{"compound": "BiLaS", "space_group": "#129", "method": "r2SCAN+rVV10", "nearest neighbours (La–S) [Å]": 2.87, "nearest neighbours (Bi–Bi) [Å]": 3.03}